formula & symmetry & method & volume of the conventional unit cell (44 atoms) [Å³] \\
\hline
Cr4Nb2Si5 & Ibam & DFT (r2SCAN) & 576.8 \\